| crystal | symmetry | method | avg. NN distance at the Mn site (6 neighbors) [Å] |
|---|---|---|---|
| monoclinic CaMnS2O8 | C2/m | HSE06 | 2.198 |